Simulation summary

IrSr4O6 (space group R-3c, No. 167); r²SCAN; TDDFT absorption depth at 30.4 nm 16.7 nm; TDDFT absorption depth at 58.4 nm 9.3 nm; reflectance at a wavelength of 30.4 nm from time-dependent density functional theory 2.26 %; reflectance at a wavelength of 58.4 nm from time-dependent density functional theory 5.6 %